Computed values

With r²SCAN+U shifted to the HSE06 gap, we obtain for monoclinic Li₂MnCl₅ in Cm a n (λ = 589 nm, E at 9° to c) of 1.68, a refractive index at 589 nm nearly parallel to a* of 1.97 and a refractive index at 589 nm for light polarized along b of 1.97.
With r²SCAN, we obtain for tetragonal RhCu₂Ga in P4/mmm (+2% uniaxial strain along [110]) a D(E) averaged from about 0.2 eV below to about 0.2 eV above EF of 0.225 states/eV per atom, an average Fermi velocity of 6.810 10⁵ m/s, an E(ε) − E(0) of 3.798 meV/atom and a uniaxial stress (tension positive) of 4.577 GPa.
With r²SCAN, we obtain for SnB4O7 in Pmn21 an E_form of -2.37 eV per atom.
Calculations on monoclinic CrRhO₄ in P2₁/c with r²SCAN+U yield a DOS(EF) of 0.15 per eV per atom.
Calculations on a (100) slab of orthorhombic Sc₂Mo₃Si₄ in Pnma (terminated by a half-occupied layer of Sc, with Si, Mo₃Si₂, Si, Si, Mo₃Si₂, Si, 4 Sc and Si beneath) with r²SCAN yield an isotropic part of the surface stress tensor (positive for tension) of 2.4 N/m.
Calculations on monoclinic Tl₃Nd₂HoS₆ in C2/m with r²SCAN+rVV10 (remark: 4f levels left out) yield an E_above_hull of 4 meV/atom, a D_calc of 6.48 g/cc and a SOC-corrected formation energy of -1.662 eV per atom.
Calculations on Ti3PO in Cmcm with r²SCAN yield a reflectance (λ = 450 nm) of 51 %, a reflectance (λ = 550 nm) of 57 %, a reflectance (λ = 633 nm) of 58 % and a reflectance (λ = 650 nm) of 58 %.
With r²SCAN+rVV10 with HSE06 band edges, we obtain for a W₀.₂₅Mo₀.₇₅Se₂/ZrSSe heterobilayer a conduction band lineup (W0.25Mo0.75Se2 measured from ZrSSe) of 1.137 eV.
With r²SCAN, we obtain for orthorhombic BaPd₅Si₂ in Immm (remark: metallic, and in good metals electrons carry most of the heat) a K/G of 2.38, a compressional wave velocity of 4.22 km/s, a sound velocity vT (shear mode) of 2.19 km/s, an average speed of sound of 2.45 km/s, a Debye temperature (ΘD) of 278 K and a lower limit of lattice thermal conductivity of 0.69 W/(m K).
Calculations on orthorhombic BaSbF₅ in Pbcm with an optimally tuned hybrid (PBE-based, with a spin-orbit correction) yield a computed optimally tuned hybrid-functional separation between the lowest direct gap and the fundamental gap of 0.17 eV.
Calculations on KNa3Au2Sb2 in Pm with r²SCAN+rVV10 shifted to the HSE06 gap yield a n∞ of 3.40, an electronic part of the relative permittivity (εel) of 11.6, a n(589 nm) of 3.94, a long-wavelength Δn of 1.279, a birefringence at 589 nm of 2.529 and a direct optical absorption onset E_onset at 1 μm⁻¹ of 1.22 eV.
With r²SCAN, we obtain for type-II clathrate Ge in Fd-3m (remark: without LO-TO splitting) a highest Γ-point phonon frequency of 287 cm⁻¹. In the lab, Ge (diamond, Fd-3m) shows a highest zone-centre phonon of 300.7 cm⁻¹ (single crystal, 298 K, Raman scattering).
With GW (G₀W₀@HSE06), we obtain for hexagonal CaCuAs in P6₃/mmc a spectral weight of the quasiparticle peak at the VBM of 0.78 and a Z_CBM of 0.79.
With r²SCAN, we obtain for Mg2Ir4In2B in I4/mmm a real relative permittivity (n² − k²) at 633 nm of 1.3 and an imaginary relative permittivity (2nk) at 633 nm of 16.
With r²SCAN+rVV10, we obtain for CsTlSiTe3 in C2/m a NN Si–Te separation of 2.46 Å, a NN Tl–Te separation of 3.19 Å and a NN Cs–Te separation of 3.73 Å.
With r²SCAN, we obtain for orthorhombic Sc₃IrO in Cmcm a partial DOS of Sc 3d states at EF per eV and Sc atom of 0.81, a partial DOS of Ir 5d states at EF per eV and Ir atom of 0.36 and a partial DOS of O 2p states at EF per eV and O atom of 0.034.